Calculated properties

r²SCAN predicts that Ba2MgZn4Ge3 (P-4m2) has a cell volume V (10 atoms) of 222.0 Å³.
BEEF-vdW predicts that Ba₆SrCa₂Zn₃ (Cmm2, No. 35) has a unit cell volume (24 atoms) of 1064 Å³ and a volume per atom of 44.32 Å³.
GGA-PBEsol predicts that SnSi₇ (Cm, No. 8) has a unit cell volume of 345.3 Å³ and a number of formula units Z of 2.
PET-OMat-S (machine-learned potential) gives AgTaO3 (Pm-3m) a unit cell volume of 63.87 Å³ and a number of formula units Z of 1.
GGA-PBEsol predicts that Al₃InGa₂P₃As₃ (Cm, No. 8) has a cell volume of 534.7 Å³ and a number of atoms in the cell of 24.
MACE-MPA-0 (machine-learned potential) predicts that Zr₂PdPtCu₂In₂ (P-4m2, No. 115) has a unit-cell volume (Z = 1) of 141.3 Å³ and a volume per atom of 17.66 Å³.
GGA-PBE gives LiLa₄CuO₈ (Cmmm, No. 65) a unit-cell volume (Z = 2) of 409.1 Å³ and a volume per atom of 14.61 Å³.
r2SCAN+SOC predicts that Hf3GeO8 (P-4m2) has a cell volume V (12 atoms) of 130.3 Å³.